Simulation summary

Q: What does r²SCAN give for Y$_{2}$IrCu (P4/mmm, No. 123)?
A: The energy above hull (E$_{hull}$) is 60 meV/atom, the E$_{coh}$ per atom is 5.39 eV atom⁻¹, the electronic DOS g(E$_{F}$) is 0.58 per eV per atom, the band-structure Sommerfeld coefficient γ$_{band}$ is 5.48 mJ/(mol K²), the theoretical density is 8.89 g/cm3 and the DFT+SOC formation energy is -0.565 eV atom⁻¹.

Q: What does r²SCAN give for YAgGa$_{3}$ (I$\bar{4}$m2, No. 119)?
A: The energy above hull (E$_{hull}$) is 0.0 meV/atom, the E$_{coh}$ per atom is 3.58 eV atom⁻¹, the electronic DOS g(E$_{F}$) is 0.19 per eV per atom, the band-structure Sommerfeld coefficient γ$_{band}$ is 2.25 mJ/(mol K²) and the theoretical density is 7.11 g/cm3.

Q: What does r²SCAN+U give for Ce$_{2}$Br$_{5}$F$_{2}$ (Cmmm, No. 65)?
A: The energy above hull (E$_{hull}$) is 88 meV/atom, the electronic DOS g(E$_{F}$) is 0.92 per eV per atom, the band-structure Sommerfeld coefficient γ$_{band}$ is 19.62 mJ/(mol K²) and the theoretical density is 3.95 g/cm3.

Task: estimate the r²SCAN result for LaPd$_{4}$CuSn$_{2}$ (R$\bar{3}$m, No. 166).
Answer: energy above hull (E$_{hull}$) 63 meV/atom, E$_{coh}$ per atom 4.45 eV atom⁻¹, electronic DOS g(E$_{F}$) 0.53 per eV per atom, band-structure Sommerfeld coefficient γ$_{band}$ 9.92 mJ/(mol K²), theoretical density 9.41 g/cm3 and DFT+SOC formation energy -0.602 eV atom⁻¹

Experiment gives EuGe2 (hexagonal, EuGe2 type, P-3m1) a density of 6.67 g/cm³ (pycnometry).
Task: estimate the r²SCAN result for EuGe$_{2}$ (europium digermanide) (Cmmm, No. 65).
Answer: energy above hull (E$_{hull}$) 54 meV/atom, E$_{coh}$ per atom 3.87 eV atom⁻¹, electronic DOS g(E$_{F}$) 0.45 per eV per atom, band-structure Sommerfeld coefficient γ$_{band}$ 3.21 mJ/(mol K²) and theoretical density 6.97 g/cm3

Task: estimate the r²SCAN result for BaPd4As3 (P4/mmm).
Answer: energy above hull (E$_{hull}$) 67 meV/atom, E$_{coh}$ per atom 4.01 eV atom⁻¹, electronic DOS g(E$_{F}$) 0.53 per eV per atom, band-structure Sommerfeld coefficient γ$_{band}$ 9.92 mJ/(mol K²) and theoretical density 7.97 g/cm3

Q: What does r²SCAN give for Sc3Zr3MnSb2 (P-62m)?
A: The energy above hull (E$_{hull}$) is 59 meV/atom, the E$_{coh}$ per atom is 4.71 eV atom⁻¹, the electronic DOS g(E$_{F}$) is 0.58 per eV per atom, the band-structure Sommerfeld coefficient γ$_{band}$ is 12.33 mJ/(mol K²), the theoretical density is 5.95 g/cm3 and the DFT+SOC formation energy is -0.550 eV atom⁻¹.

Q: What does r²SCAN give for Ti$_{2}$MnCoIr$_{2}$Ga$_{2}$ (P$\bar{4}$m2, No. 115)?
A: The energy above hull (E$_{hull}$) is 17 meV/atom, the E$_{coh}$ per atom is 5.34 eV atom⁻¹, the electronic DOS g(E$_{F}$) is 0.30 per eV per atom, the band-structure Sommerfeld coefficient γ$_{band}$ is 5.76 mJ/(mol K²), the theoretical density is 10.9 g/cm3 and the DFT+SOC formation energy is -0.678 eV atom⁻¹.

Q: What does r²SCAN give for Pr6Fe13As (I4/mcm)?
A: The energy above hull (E$_{hull}$) is 42 meV/atom, the electronic DOS g(E$_{F}$) is 0.70 per eV per atom, the band-structure Sommerfeld coefficient γ$_{band}$ is 32.8 mJ/(mol K²), the theoretical density is 7.16 g/cm3 and the total magnetic moment μ$_{tot}$ excluding 4f electrons is 0.00 μB per formula unit.

Q: What does r²SCAN give for Pd$_{2}$VAl (P4/mmm, No. 123)?
A: The energy above hull (E$_{hull}$) is 43 meV/atom, the E$_{coh}$ per atom is 4.70 eV atom⁻¹, the electronic DOS g(E$_{F}$) is 0.45 per eV per atom, the band-structure Sommerfeld coefficient γ$_{band}$ is 4.24 mJ/(mol K²) and the theoretical density is 8.36 g/cm3.

Q: What does r²SCAN+rVV10 give for Pd2VSe6 (C2/m)?
A: The energy above hull (E$_{hull}$) is 41 meV/atom, the E$_{coh}$ per atom is 3.80 eV atom⁻¹, the electronic DOS g(E$_{F}$) is 0.37 per eV per atom, the band-structure Sommerfeld coefficient γ$_{band}$ is 7.92 mJ/(mol K²) and the theoretical density is 6.65 g/cm3.

Task: estimate the r²SCAN result for Sc$_{4}$MgPdCu$_{2}$ (R$\bar{3}$m, No. 166).
Answer: energy above hull (E$_{hull}$) 49 meV/atom, E$_{coh}$ per atom 4.05 eV atom⁻¹, electronic DOS g(E$_{F}$) 0.71 per eV per atom, band-structure Sommerfeld coefficient γ$_{band}$ 13.44 mJ/(mol K²) and theoretical density 4.89 g/cm3

Q: What does r²SCAN give for Hf$_{3}$Fe$_{4}$P$_{4}$ (Immm, No. 71)?
A: The energy above hull (E$_{hull}$) is 72 meV/atom, the E$_{coh}$ per atom is 5.49 eV atom⁻¹, the electronic DOS g(E$_{F}$) is 0.58 per eV per atom, the band-structure Sommerfeld coefficient γ$_{band}$ is 15.0 mJ/(mol K²), the theoretical density is 9.62 g/cm3 and the DFT+SOC formation energy is -0.822 eV atom⁻¹.

Measurements on TcAl4 (phase not stated) find a density of 4.723 g/cm³ (X-ray).
Q: What does r²SCAN give for TcAl$_{4}$ (Cm, No. 8)?
A: The energy above hull (E$_{hull}$) is 0.0 meV/atom, the E$_{coh}$ per atom is 4.53 eV atom⁻¹, the electronic DOS g(E$_{F}$) is 0.36 per eV per atom, the band-structure Sommerfeld coefficient γ$_{band}$ is 4.25 mJ/(mol K²) and the theoretical density is 4.52 g/cm3.

Task: estimate the r²SCAN result for Y$_{2}$Ni$_{2}$Te (P$\bar{6}$m2, No. 187).
Answer: energy above hull (E$_{hull}$) 15 meV/atom, E$_{coh}$ per atom 4.82 eV atom⁻¹, electronic DOS g(E$_{F}$) 0.94 per eV per atom, band-structure Sommerfeld coefficient γ$_{band}$ 11.05 mJ/(mol K²), theoretical density 6.33 g/cm3 and DFT+SOC formation energy -0.852 eV atom⁻¹

Task: estimate the r²SCAN result for CePSe (C2/m, No. 12).
Answer: energy above hull (E$_{hull}$) 0.0 meV/atom, E$_{coh}$ per atom 5.00 eV atom⁻¹, electronic DOS g(E$_{F}$) 0.16 per eV per atom, band-structure Sommerfeld coefficient γ$_{band}$ 1.11 mJ/(mol K²) and theoretical density 5.74 g/cm3

Task: estimate the r²SCAN result for Fe$_{5}$Si (Cmmm, No. 65).
Answer: energy above hull (E$_{hull}$) 30 meV/atom, E$_{coh}$ per atom 4.79 eV atom⁻¹, electronic DOS g(E$_{F}$) 0.56 per eV per atom, band-structure Sommerfeld coefficient γ$_{band}$ 7.86 mJ/(mol K²) and theoretical density 7.36 g/cm3

Q: What does r²SCAN+rVV10 give for Ca$_{3}$PtBi$_{2}$ (Pnma, No. 62)?
A: The energy above hull (E$_{hull}$) is 25 meV/atom, the E$_{coh}$ per atom is 3.97 eV atom⁻¹, the electronic DOS g(E$_{F}$) is 0.03 per eV per atom, the band-structure Sommerfeld coefficient γ$_{band}$ is 0.48 mJ/(mol K²), the theoretical density is 7.09 g/cm3 and the DFT+SOC formation energy is -0.953 eV atom⁻¹.

Task: estimate the r²SCAN result for La$_{2}$PdPtSn$_{4}$ (Pm, No. 6).
Answer: energy above hull (E$_{hull}$) 4 meV/atom, E$_{coh}$ per atom 4.73 eV atom⁻¹, electronic DOS g(E$_{F}$) 0.38 per eV per atom, band-structure Sommerfeld coefficient γ$_{band}$ 7.20 mJ/(mol K²), theoretical density 8.64 g/cm3 and DFT+SOC formation energy -0.888 eV atom⁻¹

Task: estimate the r²SCAN result for MgPtTaO6 (P42nm).
Answer: energy above hull (E$_{hull}$) 78 meV/atom, E$_{coh}$ per atom 5.64 eV atom⁻¹, electronic DOS g(E$_{F}$) 0.27 per eV per atom, band-structure Sommerfeld coefficient γ$_{band}$ 5.67 mJ/(mol K²), theoretical density 8.21 g/cm3 and DFT+SOC formation energy -2.057 eV atom⁻¹

Q: What does r²SCAN give for TiRh$_{6}$Ga (P4/mmm, No. 123)?
A: The energy above hull (E$_{hull}$) is 21 meV/atom, the E$_{coh}$ per atom is 5.53 eV atom⁻¹, the electronic DOS g(E$_{F}$) is 0.76 per eV per atom, the band-structure Sommerfeld coefficient γ$_{band}$ is 14.40 mJ/(mol K²) and the theoretical density is 11.01 g/cm3.

Q: What does r²SCAN give for MgPt3Cu2 (Cmmm)?
A: The energy above hull (E$_{hull}$) is 30 meV/atom, the E$_{coh}$ per atom is 4.85 eV atom⁻¹, the electronic DOS g(E$_{F}$) is 0.40 per eV per atom, the band-structure Sommerfeld coefficient γ$_{band}$ is 5.70 mJ/(mol K²), the theoretical density is 14.47 g/cm3 and the DFT+SOC formation energy is -0.400 eV atom⁻¹.

Task: estimate the r²SCAN result for Hf$_{4}$AlC$_{2}$Se (P$\bar{6}$m2, No. 187).
Answer: energy above hull (E$_{hull}$) 24 meV/atom, E$_{coh}$ per atom 6.88 eV atom⁻¹, electronic DOS g(E$_{F}$) 0.17 per eV per atom, band-structure Sommerfeld coefficient γ$_{band}$ 3.20 mJ/(mol K²), theoretical density 10.8 g/cm3 and DFT+SOC formation energy -1.026 eV atom⁻¹

Task: estimate the r²SCAN result for Sc2HfSe4 (Cmmm).
Answer: energy above hull (E$_{hull}$) 20 meV/atom, E$_{coh}$ per atom 5.27 eV atom⁻¹, electronic DOS g(E$_{F}$) 0.47 per eV per atom, band-structure Sommerfeld coefficient γ$_{band}$ 7.70 mJ/(mol K²), theoretical density 6.16 g/cm3 and DFT+SOC formation energy -1.765 eV atom⁻¹